Simulation summary

* cadmium tin sulfide CdSnS₂ (P4/mmm): SevenNet-0 (machine-learned potential) formation energy from the elements -0.44 eV/atom
* tungsten vanadium tantalum carbide WV₂TaC₄ (R3m): DFT-PBEsol formation energy from the elements -0.37 eV/atom